DFT results

| Crystal | Space group | Theory | Volume of the unit cell (8 atoms) [Å³] |
|---|---|---|---|
| K2AcBiTe4 | P2/m | DFT-PBEsol | 305.7 |